Computed values

| formula | symmetry | theory | result |
|---|---|---|---|
| Pd$_9$PtCu$_2$ | P4/mmm | r2SCAN | ħω_p 5.21 eV; RMS Fermi velocity 3.45 ×10⁵ m/s; ρ$_0$ × λ 8.22 ×10⁻¹⁶ Ω m²; plasma frequency along the direction where it is lowest 4.92 eV; Drude plasma energy (maximum over directions) 5.36 eV; ρ × λ (best axis) 7.85 ×10⁻¹⁶ Ω m² |
| YMg | Cmmm | r2SCAN | ħω_p 1.64 eV; RMS Fermi velocity 2.22 ×10⁵ m/s; ρ$_0$ × λ 45.0 ×10⁻¹⁶ Ω m²; plasma frequency along the direction where it is lowest 1.46 eV; Drude plasma energy (maximum over directions) 1.83 eV; ρ × λ (best axis) 35.4 ×10⁻¹⁶ Ω m² |
| Cs$_3$SnSb$_3$ | Cm | r2SCAN+rVV10 | ħω_p 0.24 eV; RMS Fermi velocity 2.51 ×10⁵ m/s; plasma frequency along the direction where it is lowest 0.13 eV; Drude plasma energy (maximum over directions) 0.29 eV |
| Sc$_6$RhAl$_2$ | P-62m | r2SCAN | ħω_p 2.69 eV; RMS Fermi velocity 2.88 ×10⁵ m/s; ρ$_0$ × λ 21.5 ×10⁻¹⁶ Ω m²; plasma frequency along the direction where it is lowest 1.74 eV; Drude plasma energy (maximum over directions) 3.96 eV; ρ × λ (best axis) 10.9 ×10⁻¹⁶ Ω m² |
| HfTa$_5$C$_6$ | C2/m | r2SCAN | ħω_p 6.74 eV; RMS Fermi velocity 8.34 ×10⁵ m/s; ρ$_0$ × λ 9.32 ×10⁻¹⁶ Ω m²; plasma frequency along the direction where it is lowest 6.37 eV; Drude plasma energy (maximum over directions) 6.92 eV; ρ × λ (best axis) 8.79 ×10⁻¹⁶ Ω m² |
| CaPd$_2$Ga | R-3m | r2SCAN | ħω_p 6.71 eV; RMS Fermi velocity 9.02 ×10⁵ m/s; ρ$_0$ × λ 10.1 ×10⁻¹⁶ Ω m²; plasma frequency along the direction where it is lowest 4.78 eV; Drude plasma energy (maximum over directions) 7.50 eV; ρ × λ (best axis) 8.20 ×10⁻¹⁶ Ω m² |
| Pd8AlSn2 | Immm | r2SCAN | ħω_p 5.02 eV; RMS Fermi velocity 7.26 ×10⁵ m/s; ρ$_0$ × λ 14.7 ×10⁻¹⁶ Ω m²; plasma frequency along the direction where it is lowest 4.63 eV; Drude plasma energy (maximum over directions) 5.55 eV; ρ × λ (best axis) 12.0 ×10⁻¹⁶ Ω m² |
| BaIr$_4$Ga$_6$ | P-6m2 | r2SCAN | ħω_p 4.10 eV; RMS Fermi velocity 5.19 ×10⁵ m/s; ρ$_0$ × λ 16.4 ×10⁻¹⁶ Ω m²; plasma frequency along the direction where it is lowest 3.10 eV; Drude plasma energy (maximum over directions) 5.59 eV; ρ × λ (best axis) 9.42 ×10⁻¹⁶ Ω m² |
| ordered Hf$_2$Ge$_{0.5}$Si$_{0.5}$ | I422 | r2SCAN | ħω_p 3.65 eV; RMS Fermi velocity 4.89 ×10⁵ m/s; ρ$_0$ × λ 20.0 ×10⁻¹⁶ Ω m²; plasma frequency along the direction where it is lowest 2.84 eV; Drude plasma energy (maximum over directions) 4.88 eV; ρ × λ (best axis) 11.7 ×10⁻¹⁶ Ω m² |
| Sc$_2$HfPt$_3$Ge$_3$ | Amm2 | r2SCAN | ħω_p 2.91 eV; RMS Fermi velocity 2.95 ×10⁵ m/s; ρ$_0$ × λ 19.0 ×10⁻¹⁶ Ω m²; plasma frequency along the direction where it is lowest 2.05 eV; Drude plasma energy (maximum over directions) 3.42 eV; ρ × λ (best axis) 15.2 ×10⁻¹⁶ Ω m² |
| Ba$_2$Ag$_5$Ga$_3$ | P-4m2 | r2SCAN | ħω_p 4.06 eV; RMS Fermi velocity 6.46 ×10⁵ m/s; ρ$_0$ × λ 20.2 ×10⁻¹⁶ Ω m²; plasma frequency along the direction where it is lowest 2.90 eV; Drude plasma energy (maximum over directions) 4.53 eV; ρ × λ (best axis) 16.5 ×10⁻¹⁶ Ω m² |
| SrCaSn2P2 | P4mm | r2SCAN+rVV10 | ħω_p 4.25 eV; RMS Fermi velocity 8.43 ×10⁵ m/s; ρ$_0$ × λ 25.7 ×10⁻¹⁶ Ω m²; plasma frequency along the direction where it is lowest 1.90 eV; Drude plasma energy (maximum over directions) 5.03 eV; ρ × λ (best axis) 19.3 ×10⁻¹⁶ Ω m² |
| Nb$_3$Ru$_4$Zn | P4/mmm | r2SCAN | ħω_p 3.40 eV; RMS Fermi velocity 4.05 ×10⁵ m/s; ρ$_0$ × λ 18.9 ×10⁻¹⁶ Ω m² |
| BaSr$_2$Pt | Cmcm | r2SCAN+rVV10 | ħω_p 1.93 eV; RMS Fermi velocity 3.25 ×10⁵ m/s; ρ$_0$ × λ 46.4 ×10⁻¹⁶ Ω m²; plasma frequency along the direction where it is lowest 1.83 eV; Drude plasma energy (maximum over directions) 2.03 eV; ρ × λ (best axis) 41.9 ×10⁻¹⁶ Ω m² |
| Mg3CuZn2 | Cmcm | r2SCAN | ħω_p 6.24 eV; RMS Fermi velocity 9.61 ×10⁵ m/s; ρ$_0$ × λ 12.8 ×10⁻¹⁶ Ω m²; plasma frequency along the direction where it is lowest 5.54 eV; Drude plasma energy (maximum over directions) 6.63 eV; ρ × λ (best axis) 11.4 ×10⁻¹⁶ Ω m² |
| Ti$_4$MnBi$_2$ | I4/mcm | r2SCAN | ħω_p 1.67 eV; RMS Fermi velocity 2.45 ×10⁵ m/s; ρ$_0$ × λ 46.5 ×10⁻¹⁶ Ω m²; plasma frequency along the direction where it is lowest 1.02 eV; Drude plasma energy (maximum over directions) 2.51 eV; ρ × λ (best axis) 22.2 ×10⁻¹⁶ Ω m² |